cubic LiRh6GaH (F-43m)
functional: r2SCAN
D_calc: 10.40 g/cm3
cohesive energy: 4.53 eV/atom
DOS(E_F): 1.01 per eV per atom

rhombohedral Li3Be2Si2 (R-3m)
functional: r2SCAN
D_calc: 1.68 g/cm3
cohesive energy: 3.20 eV/atom
DOS(E_F): 0.202 per eV per atom

rhombohedral Zr2FeOs3 (R-3m)
functional: PBE
D_calc: 13.71 g/cm3
E_hull (compound itself excluded from the hull): 7 meV atom⁻¹
cohesive energy: 7.46 eV/atom
DOS(E_F): 1.08 per eV per atom

tetragonal CaZnIn2 (I4/mcm)
functional: r²SCAN+rVV10
D_calc: 5.95 g/cm3
E_hull (compound itself excluded from the hull): 162 meV atom⁻¹
cohesive energy: 2.60 eV/atom
DOS(E_F): 0.48 per eV per atom

rhombohedral Na2Mn3F12 (R3)
functional: r²SCAN+U
D_calc: 3.23 g/cm3

triclinic K3BaRhO5 (P1)
functional: r2SCAN
D_calc: 4.16 g/cm3
E_hull (compound itself excluded from the hull): 75 meV atom⁻¹
cohesive energy: 3.96 eV/atom

Mg3Pt2Be3 (R-3m)
functional: r2SCAN
D_calc: 7.08 g/cm3
E_hull (compound itself excluded from the hull): 151 meV atom⁻¹
cohesive energy: 3.95 eV/atom
DOS(E_F): 0.37 per eV per atom

Cs2PuCl6 (P-3m1)
functional: r²SCAN+rVV10
D_calc: 4.24 g/cm3
E_hull (compound itself excluded from the hull): -119 meV atom⁻¹
cohesive energy: 3.81 eV/atom

rhombohedral NaZn4N3 (R-3m)
functional: r2SCAN
D_calc: 5.61 g/cm3
E_hull (compound itself excluded from the hull): 21 meV atom⁻¹
cohesive energy: 2.74 eV/atom

hexagonal Hf3Ti2Ir3 (P6_3/mcm)
functional: r2SCAN
D_calc: 14.36 g/cm3
cohesive energy: 7.13 eV/atom
DOS(E_F): 0.91 per eV per atom

Ta2CCl2 (R-3m)
functional: r²SCAN+rVV10
D_calc: 9.45 g/cm3
cohesive energy: 6.47 eV/atom
DOS(E_F): 0.259 per eV per atom

ThTiBr4Cl4 (I-4)
functional: r²SCAN+rVV10
D_calc: 3.95 g/cm3
cohesive energy: 4.05 eV/atom

trigonal sodium hexachloropalladate(IV) (P-31m)
functional: r²SCAN+rVV10
D_calc: 2.93 g/cm3
E_hull (compound itself excluded from the hull): 110 meV atom⁻¹
cohesive energy: 2.84 eV/atom

monoclinic cesium tungstate (C2/m)
functional: r2SCAN
D_calc: 5.21 g/cm3
E_hull (compound itself excluded from the hull): -149 meV atom⁻¹
cohesive energy: 5.33 eV/atom

Fe2Be3Zn (P63/mmc)
functional: PBE
D_calc: 5.80 g/cm3
E_hull (compound itself excluded from the hull): 107 meV atom⁻¹
cohesive energy: 3.80 eV/atom
DOS(E_F): 0.36 per eV per atom

trigonal SrGaCl (P-3m1)
functional: r²SCAN+rVV10
D_calc: 3.77 g/cm3
E_hull (compound itself excluded from the hull): 95 meV atom⁻¹
cohesive energy: 3.76 eV/atom
DOS(E_F): 0.17 per eV per atom

ScZnSi (I-4m2), no spin
functional: r2SCAN
D_calc: 4.38 g/cm3
cohesive energy: 3.89 eV/atom
DOS(E_F): 0.472 per eV per atom

orthorhombic ZrRhP (Pnma)
functional: r2SCAN
D_calc: 8.15 g/cm3
cohesive energy: 6.23 eV/atom
DOS(E_F): 0.077 per eV per atom

trigonal Tl2In4O7 (P-3)
functional: r²SCAN+rVV10
D_calc: 7.97 g/cm3
E_hull (compound itself excluded from the hull): 79 meV atom⁻¹
cohesive energy: 4.26 eV/atom

MgZr3N (Pm-3m)
functional: PBEsol
D_calc: 5.76 g/cm3
DOS(E_F): 0.46 per eV per atom

tetragonal LiMn2SnSe4 (I-42m)
functional: PBE
D_calc: 4.37 g/cm3
E_hull (compound itself excluded from the hull): 59 meV atom⁻¹
cohesive energy: 3.43 eV/atom
DOS(E_F): 0.66 per eV per atom

hexagonal SrZnAl (P6_3/mmc)
functional: r2SCAN
D_calc: 3.84 g/cm3
E_hull (compound itself excluded from the hull): 47 meV atom⁻¹
cohesive energy: 2.52 eV/atom
DOS(E_F): 0.68 per eV per atom

tetragonal yttrium oxyfluoride (P4/nmm)
functional: optB86b-vdW
D_calc: 5.13 g/cm3
E_hull (compound itself excluded from the hull): 14 meV atom⁻¹
experiment: YOF (rhombohedral, R-3m): density = 5.23 g/cm³ (powder, X-ray density, X-ray diffraction)

trigonal MnTcI6 (P312)
functional: r²SCAN+U+rVV10
D_calc: 5.27 g/cm3
E_hull (compound itself excluded from the hull): -3 meV atom⁻¹

tetragonal Y2MgSn2 (P4/mbm)
functional: PBE
D_calc: 5.49 g/cm3
E_hull (compound itself excluded from the hull): 15 meV atom⁻¹
cohesive energy: 3.90 eV/atom
DOS(E_F): 0.37 per eV per atom

tetragonal RbPbBrCl2 (P4/mbm)
functional: r²SCAN+rVV10
D_calc: 4.27 g/cm3
E_hull (compound itself excluded from the hull): 41 meV atom⁻¹
cohesive energy: 3.27 eV/atom

orthorhombic Ba2(ClO4)Cl3 (Pmn2_1)
functional: r2SCAN
D_calc: 3.60 g/cm3
E_hull (compound itself excluded from the hull): 37 meV atom⁻¹
cohesive energy: 3.81 eV/atom

Ca3MgO4 (Pm-3m)
functional: PBEsol
D_calc: 3.396 g/cm3
nearest-neighbor distance averaged over all atoms: 2.336 angstrom
unit-cell edge length a: 4.672 angstrom
average bond length from Ca to its 6 closest atoms: 2.336 angstrom
average bond length from Mg to its 6 closest atoms: 2.336 angstrom

monoclinic WMoCl4F2 (Cm)
functional: r²SCAN+rVV10
D_calc: 4.70 g/cm3
cohesive energy: 4.20 eV/atom

tetragonal dinickel boride (I4/mcm)
functional: r2SCAN
D_calc: 8.32 g/cm3
E_hull (compound itself excluded from the hull): -20 meV atom⁻¹
cohesive energy: 5.45 eV/atom
DOS(E_F): 0.57 per eV per atom
experiment: density = 7.9 g/cm³ (CuAl2 type)

hexagonal Mn2Ni3Ga3 (P6_3/mcm)
functional: r2SCAN
D_calc: 7.70 g/cm3
E_hull (compound itself excluded from the hull): 133 meV atom⁻¹
cohesive energy: 3.87 eV/atom
DOS(E_F): 0.38 per eV per atom

tetragonal CsAgF5 (P4/nmm)
functional: r²SCAN+rVV10
D_calc: 4.38 g/cm3
E_hull (compound itself excluded from the hull): 34 meV atom⁻¹
cohesive energy: 2.89 eV/atom